Task: estimate the r2SCAN result for RbLiZnTe2 (space group P3m1).
Answer: volume of the conventional unit cell 155.0 Å³ and number of atoms in the cell 5

Task: estimate the PBEsol+U result for sulvanite-type Cu3VTe4 (space group P-43m).
Answer: unit cell volume (8 atoms) 200.3 Å³